Computed values

brannerite CdV2O6, p-type conduction
functional: HSE06 + spin-orbit coupling
S (300 K, doping 1e+18 cm⁻³): 603 μV K⁻¹
S (300 K, doping 1e+19 cm⁻³): 405 μV K⁻¹
S (300 K, doping 1e+20 cm⁻³): 216 μV K⁻¹
S (300 K, doping 1e+21 cm⁻³): 85 μV K⁻¹

Y5RhPd4 [P4/mmm]
functional: DFT (r2SCAN)
width of the photon-energy range with hyperbolic dispersion: 0.00 eV
mean imaginary part of the interband dielectric function from 800 to 2500 nm: 14

Ba2PbO3 [P-1]
functional: DFT (r2SCAN)
first moment of the normalized barium partial phonon density of states: 100 1/cm
first moment of the normalized lead partial phonon density of states: 101 1/cm
first moment of the normalized oxygen partial phonon density of states: 297 1/cm

LiCu(SO4)(OH) [P21/m]
functional: r2SCAN+U
main component Vzz of the EFG tensor at S: 3.18 ×10²¹ V/m²
electric field gradient asymmetry η at the sulfur nucleus: 0.33
magnitude of the S quadrupole coupling constant: 5.34 MHz
S NQR frequency ν_NQR (highest line): 2.72 MHz

Fe2Ge3O8 [P4332]
functional: hybrid DFT (HSE06)
remark: the magnetic order is undecided
net magnetic moment μ: 0.0 μB per atom

NiIrF6 (10-12) [P-31c], 2 F termination above 2 F, from the bulk band edges
functional: hybrid DFT (HSE06)
surface EA: 7.3 eV

TaIr3Ga2 [P4/mmm]
functional: DFT (r2SCAN)
minimum Ir–Ga interatomic distance: 2.60 Å
minimum Ta–Ir interatomic distance: 2.81 Å

Ag2BeGeS4 [I-4]
functional: r2SCAN with HSE06 band edges
p-type pinning level above the valence band edge: 0.27 eV
n-type doping limit (E_CBM − EF): 0.98 eV

Sc8Ni2Rh [C2/m]
functional: DFT (r2SCAN)
elastic stiffness constant C44: 35.2 GPa
elastic stiffness constant C55: 23.9 GPa
elastic stiffness constant C66: 34.1 GPa
elastic stiffness constant C15: -0.3 GPa
elastic stiffness constant C25: 1.8 GPa
elastic stiffness constant C35: -5.9 GPa

La2Zn2SbAsO2 [P4mm], (001) surface, ending in half a plane of Sb over La, from the bulk band edges
functional: hybrid DFT (HSE06)
surface EA: 4.3 eV

Ti4BiN2S [P-6m2], substitutional zirconium on the titanium site (site 1 of 2), 1/16 substitution
functional: r2SCAN-L
density of states within about 0.4 eV of the Fermi energy: 0.529 states/eV per atom

TlHg5Cl11 [C2/m], p-type conduction
functional: r2SCAN + spin-orbit coupling
max. power factor/τ (T = 300 K): 14 ×10¹⁰ W/(m K² s)
max. power factor/τ (T = 600 K): 18 ×10¹⁰ W/(m K² s)
max. power factor/τ (T = 900 K): 20 ×10¹⁰ W/(m K² s)

P63/mmc Mg(0001) on Pnma IrGe(101)
functional: r2SCAN+rVV10
interfacial work of separation: 2.52 J/m2
shortest interatomic distance across the interface: 2.59 Å
contact potential difference: -1.13 eV

La2MgCrO6 [C2/m]
functional: hybrid DFT (HSE06)
calculated direct band gap: 2.35 eV

amorphous (Ta2O5)0.802(HfO2)0.198
functional: r2SCAN+rVV10
remark: a learned potential made the glass
specific heat capacity in the harmonic approximation at 100 K: 0.127 J g⁻¹ K⁻¹
specific heat capacity in the harmonic approximation at 150 K: 0.184 J g⁻¹ K⁻¹
specific heat capacity in the harmonic approximation at 200 K: 0.229 J g⁻¹ K⁻¹
specific heat capacity in the harmonic approximation at 250 K: 0.263 J g⁻¹ K⁻¹
specific heat capacity in the harmonic approximation at room temperature: 0.289 J g⁻¹ K⁻¹
specific heat capacity in the harmonic approximation at 400 K: 0.323 J g⁻¹ K⁻¹

amorphous Ti68Bi32 oxide
functional: r2SCAN+rVV10
remark: a learned potential made the glass
density ρ: 5.85 g/cm^3